Computed values

[r2SCAN] H1 O10 P3 Pr1 Rb1 in P-1: bulk over shear modulus = 1.64, longitudinal sound speed = 4.39 km/s, transverse sound speed = 2.55 km/s, mean sound speed = 2.82 km/s, Debye temperature = 349 K, minimum lattice thermal conductivity = 0.91 W/(m K)
[r2SCAN] La1 Pd4 Si4 Sr1 in P4/mmm (remark: metallic, and in good metals electrons carry most of the heat): bulk over shear modulus = 2.13, longitudinal sound speed = 5.17 km/s, transverse sound speed = 2.78 km/s, mean sound speed = 3.11 km/s, Debye temperature = 350 K, minimum lattice thermal conductivity = 0.86 W/(m K)
[r2SCAN+rVV10] Sr6Sn2ON in Fm-3m (remark: metallic, and in good metals electrons carry most of the heat): bulk over shear modulus = 1.50, longitudinal sound speed = 4.41 km/s, transverse sound speed = 2.62 km/s, mean sound speed = 2.90 km/s, Debye temperature = 286 K, minimum lattice thermal conductivity = 0.59 W/(m K)
[r2SCAN] BeCdSi2P4 in I-4: bulk over shear modulus = 1.62, longitudinal sound speed = 7.05 km/s, transverse sound speed = 4.10 km/s, mean sound speed = 4.55 km/s, Debye temperature = 509 K, minimum lattice thermal conductivity = 1.2 W/(m K)
[r2SCAN] Mg1 Sc1 Zn1 in P63/mmc (remark: metallic, and in good metals electrons carry most of the heat): bulk over shear modulus = 1.73, longitudinal sound speed = 5.46 km/s, transverse sound speed = 3.12 km/s, mean sound speed = 3.47 km/s, Debye temperature = 385 K, minimum lattice thermal conductivity = 0.91 W/(m K)
[r2SCAN] Y4Fe4In in C2/m (remark: metallic, and in good metals electrons carry most of the heat): bulk over shear modulus = 2.22, longitudinal sound speed = 4.17 km/s, transverse sound speed = 2.21 km/s, mean sound speed = 2.47 km/s, Debye temperature = 264 K, minimum lattice thermal conductivity = 0.61 W/(m K)
[r2SCAN] Cu3 Ni1 Zn4 in P4/mmm (remark: metallic, and in good metals electrons carry most of the heat): bulk over shear modulus = 3.39, longitudinal sound speed = 4.76 km/s, transverse sound speed = 2.19 km/s, mean sound speed = 2.47 km/s, Debye temperature = 319 K, minimum lattice thermal conductivity = 0.96 W/(m K)
[r2SCAN+U] F6 Li2 V1 in P42/mnm: bulk over shear modulus = 1.69, longitudinal sound speed = 5.67 km/s, transverse sound speed = 3.26 km/s, mean sound speed = 3.62 km/s, Debye temperature = 494 K, minimum lattice thermal conductivity = 1.4 W/(m K)
[r2SCAN+rVV10] Br1 Cl1 K1 in C2/m: bulk over shear modulus = 2.30, longitudinal sound speed = 3.02 km/s, transverse sound speed = 1.58 km/s, mean sound speed = 1.77 km/s, Debye temperature = 165 K, minimum lattice thermal conductivity = 0.34 W/(m K)
[r2SCAN+rVV10] Ca1 Mo6 Te6 in P-6 (remark: metallic, and in good metals electrons carry most of the heat): bulk over shear modulus = 1.77, longitudinal sound speed = 3.45 km/s, transverse sound speed = 1.96 km/s, mean sound speed = 2.18 km/s, Debye temperature = 221 K, minimum lattice thermal conductivity = 0.48 W/(m K)
[r2SCAN+U] double perovskite Ca2FeTaO6: bulk over shear modulus = 1.87, longitudinal sound speed = 7.20 km/s, transverse sound speed = 4.03 km/s, mean sound speed = 4.48 km/s, Debye temperature = 588 K, minimum lattice thermal conductivity = 1.6 W/(m K)
[r2SCAN] CeAg3F7 in Cm: bulk over shear modulus = 4.87, longitudinal sound speed = 3.21 km/s, transverse sound speed = 1.29 km/s, mean sound speed = 1.46 km/s, Debye temperature = 172 K, minimum lattice thermal conductivity = 0.50 W/(m K)
[r2SCAN] Ti2CrAg in P4/mmm (remark: metallic, and in good metals electrons carry most of the heat): bulk over shear modulus = 2.27, longitudinal sound speed = 5.15 km/s, transverse sound speed = 2.71 km/s, mean sound speed = 3.03 km/s, Debye temperature = 357 K, minimum lattice thermal conductivity = 0.92 W/(m K)
[r2SCAN] VMn3Ga2C2 in P3m1 (remark: metallic, and in good metals electrons carry most of the heat): bulk over shear modulus = 1.54, longitudinal sound speed = 6.65 km/s, transverse sound speed = 3.93 km/s, mean sound speed = 4.35 km/s, Debye temperature = 573 K, minimum lattice thermal conductivity = 1.6 W/(m K)
[r2SCAN] Mn1 Mo8 in I4/mmm (remark: metallic, and in good metals electrons carry most of the heat): bulk over shear modulus = 2.17, longitudinal sound speed = 6.26 km/s, transverse sound speed = 3.35 km/s, mean sound speed = 3.74 km/s, Debye temperature = 447 K, minimum lattice thermal conductivity = 1.2 W/(m K)
[r2SCAN+U] F8 Ge1 Ni2 in C2/m: bulk over shear modulus = 2.35, longitudinal sound speed = 5.47 km/s, transverse sound speed = 2.85 km/s, mean sound speed = 3.19 km/s, Debye temperature = 425 K, minimum lattice thermal conductivity = 1.2 W/(m K)